Computed values

Within r²SCAN+rVV10, V<sub>2</sub>BeO<sub>6</sub> [C2] is found to have a D<sub>calc</sub> of 3.39 g/cm^3, an E<sub>hull</sub> (compound itself excluded from the hull) of 33 meV/atom and a cohesive energy of 6.01 eV atom⁻¹.
cesium tetrachloromercurate [I4/mmm] was studied in r2SCAN, where its r2SCAN-calculated ε<sub>inf</sub> equals 3.14.